r²SCAN+rVV10 predicts that C26H24Cl6Ga2P2 (P-1) has an electron mass (at 2° from [10−1]) of 1.9 m_e, an electron mass (at 13° from b) of 9.8 m_e and an electron mass (at 20° from [1−11]) of 36 m_e.